First-principles data

With DFT-HSE06, we obtain for Al substituting for Ge (Al_Ge) in Zn2Ge2As3P in C2 a transition level above valence band (0/-1) of 0.02 eV and a transition level below conduction band (0/-1) of 1.33 eV.